Computed values

HSE06 with spin–orbit coupling predicts that In0.4375Ga0.5625As/In0.5625Al0.4375As0.875Sb0.125 on InP(110) has a conduction band offset (In₀.₅₆₂₅Al₀.₄₃₇₅As₀.₈₇₅Sb₀.₁₂₅ relative to In₀.₄₃₇₅Ga₀.₅₆₂₅As) of 0.454 eV, a valence band offset (In₀.₄₃₇₅Ga₀.₅₆₂₅As relative to In₀.₅₆₂₅Al₀.₄₃₇₅As₀.₈₇₅Sb₀.₁₂₅) of -0.006 eV, a computed E_g(In₀.₄₃₇₅Ga₀.₅₆₂₅As) of 0.601 eV and a computed E_g(In₀.₅₆₂₅Al₀.₄₃₇₅As₀.₈₇₅Sb₀.₁₂₅) of 1.049 eV.

PBEsol gives CrIr₃ (space group Pm3̄m) a C12 of 230.5 GPa, a C44 of 288.2 GPa, a largest local spin magnetic moment μ_spin of 1.636 μB, a ν_VRH of 0.223, a polycrystalline longitudinal elastic wave velocity v_l of 5.868 km/s and a polycrystalline shear wave velocity of 3.505 km/s.

r2SCAN gives Mg₈Ru₄Al₃In (space group Imm2) a mean interatomic distance between aluminum and its 3 nearest neighbouring atoms of 2.514 angstrom.

rSCAN gives GeSiN₂O (space group Cm) ((001) in-plane biaxial strain of +1%) a computed lowest direct bandgap of 4.293 eV.

r²SCAN+rVV10 gives Y₈As₃Se₄ (space group C2/m) an Y 4d PDOS at E_F (states/eV/Y atom) of 0.61, an As 4s PDOS at E_F (states/eV/As atom) of 0.003, an As 4p PDOS at E_F (states/eV/As atom) of 0.086 and a Se 4p PDOS at E_F (states/eV/Se atom) of 0.058.

r²SCAN with HSE06 band edges predicts that a native Al interstitial (Alᵢ) in SrAl₂S₄ (strontium thioaluminate) (space group Fddd) has a 0–0 transition energy for hole capture starting from charge state -1 of 2.85 eV, a lattice reorganization energy λ (h⁺ capture, initial q = -1) of 0.78 eV, an emission peak energy for radiative hole capture in charge state -1 of 2.08 eV and an emission bandwidth at 300 K for hole capture by a center of charge -1 of 0.50 eV.

r2SCAN gives TaNiIrAl (space group F4̄3m) a DOS at E_F of 0.62 per eV per atom.

r2SCAN gives MgNiPt₂ (space group P4/mmm) a principal component of the electric field gradient at the magnesium site of -0.04 ×10²¹ V/m², an asymmetry parameter of the electric field gradient at Mg of 0.00, a size of the Mg NMR quadrupolar coupling C_Q of 0.212 MHz, a highest zero-field quadrupole resonance frequency of the Mg nuclei of 0.063 MHz, a principal component of the electric field gradient at the nickel site of 6.01 ×10²¹ V/m² and an asymmetry parameter of the electric field gradient at Ni of 0.00.

r2SCAN gives Zn₂Sc₂O₅ (space group R3m) a n_o of 2.040 and a refractive index for polarisation parallel to the c-axis of 1.993.

r2SCAN gives Ba3GeS3O2 (space group Cmm2) a density of 4.284 g/cm³, a mean distance to the closest neighbouring atom of 2.369 angstrom, a lattice constant a of 8.362 angstrom, a unit-cell edge length b of 9.332 angstrom, a unit cell dimension c of 6.088 angstrom and a mean nearest-neighbour distance of O of 1.766 angstrom.

r²SCAN+rVV10 gives K3Sr2US6 (space group C2/m) a separation of the two highest valence bands in the VBM spin channel of 0.56 eV and an energy distance to the opposite-spin VBM of 0.62 eV.

r2SCAN predicts that Sc₂Ti₂O₅S₂ (space group I4/mmm) has a m*_DOS (electrons) of 2.2 m0, a conduction band effective density of states N_c at 300 K of 8.1e+19 cm^-3, an energy of the next conduction band above the lowest one of 0.02 eV, a m_h of 0.79 m0, a valence band DOS mass of 2.4 m0 and an effective density of states in the valence band at 300 K of 9.5e+19 cm^-3.

LDA gives zircon-type cerium vanadate a C33 of 326 GPa, a C44 of 39.9 GPa and a C66 of 11.8 GPa.

r²SCAN+rVV10 gives BaPt₂Sb (space group R3̄m) a computed band gap in the presence of spin-orbit coupling of 0.00 eV.

r2SCAN gives the neutral Sr vacancy (V_{Sr}) in Sr₃Al₃TaSi₂O₁₄ (space group P321) (Sr-rich) a change in total magnetic moment of 0.0 μB.

HSE06 predicts that NbV₃O₁₀ (space group I4/mmm) has a computed bandgap of 1.67 eV.